At the WC level, orthorhombic Sn3GeTe4 (Cmmm, No. 65) (remark: doubtful: it includes the strain energy of another functional's geometry) shows an energy relative to the P2/c order of -0.917 meV/atom.